Simulation summary

HfNb2Ge2 (P4/mbm, #127); DFT-r2SCAN; resistivity–mean free path product along the worst axis 39.1 ×10⁻¹⁶ Ω m²
SrPdAs (P-6m2, #187); DFT-r2SCAN; unscreened free-electron (Drude) plasma energy 4.63 eV; minimum unscreened plasma energy over polarizations 0.62 eV; lowest plasmon energy 12.43 eV; solar absorptance of an opaque sample 50 %; hyperbolic spectral bandwidth Δ(ħω) 0.62 eV
La3Mg4Lu (P4/mmm, #123); DFT-HSE06; density of electronic states g(E) within roughly 0.2 eV on either side of the Fermi level 0.924 states/eV per atom
ordered Hg0.5Mg0.5Se (R3m, #160), lattice parameters set to HgMgS2 values; DFT-r2SCAN (remark: without LO-TO splitting); highest optical phonon frequency at Γ 347 cm⁻¹